Calculated properties

* Ba₅ClPb₃ (C2/m): r2SCAN electronic density of states N(E_F) with SO coupling 0.14 per eV per atom
* Ba2Au2Bi3 (C2/m): r²SCAN+rVV10 ΔH_f -0.7 eV atom⁻¹
* CsF₆KTe (P312): r2SCAN electron effective mass 1.89 m_0
* ordered Hg₀.₅Zn₀.₅S₀.₂₅Te₀.₇₅(010) surface (Cm), t_film = 8.7 Å: r²SCAN+D4 CBM depth below vacuum 4.0 eV
* Cd₄PbS₅ (R3m): evGW0@r²SCAN calculated bandgap energy 2.3 eV
* Cl₄Cs₂Fe (I4/mmm): r²SCAN+U+rVV10 effective mass of conduction electrons within the a–b plane 1.9 m_0
* C₆H₈Ag₂N₄O₆S (P1̄): r²SCAN+rVV10 electron effective mass 3.70 m_0
* Sn3SiGe4 (Pmm2): HSE06 average volume per atom 27 Å^3/atom
* In₂Pd₄Zr₃ (P3̄m1), under 6 GPa: HSE06 average volume per atom 18 Å^3/atom
* OPYZn (R3̄m), +6.75% [11̄00]/[112̄0] shear strain: HSE06 (remark: without LO-TO splitting) highest-frequency Γ mode without LO–TO splitting 477 1/cm
* AgLaPd (Pnma): r2SCAN Drude plasma energy 3.4 eV, ⟨v_F²⟩^(1/2) 0.46 ×10⁶ m/s, spin-summed Fermi-level DOS 0.47 per eV per atom, Eliashberg coupling constant λ 0.29, λ_tr 0.28, phonon energy at which the cumulative transport electron-phonon coupling reaches half its total 10 meV
* Pb₃S₂Te₃Zn₂ (Imm2): r²SCAN+SOC (remark: doubtful: the gap is so narrow that the bands may be crossed or inverted) calculated minimum direct energy gap 0.535 eV